First-principles data

[DFT-r2SCAN] SnTaV [Cmcm]: plasma frequency = 2.15 eV, Fermi-surface rms average of v_F = 2.31 ×10⁵ m/s, resistivity–mean free path product (ρλ) = 26.7 ×10⁻¹⁶ Ω m², smallest intraband plasma frequency = 1.89 eV, plasma frequency along the direction where it is highest = 2.59 eV, resistivity scaling figure of merit ρλ for the best axis = 19.8 ×10⁻¹⁶ Ω m²
[DD-RSH-CAM] N₂OZr₂ [P1], Al atom occupying a Zr lattice site, position 1a, x/a = 0.79, y/b = 0.32, z/c = 0.04: (0/1-) defect level above the top of the valence band = 0.86 eV, (0/1-) defect level below the bottom of the conduction band = 2.08 eV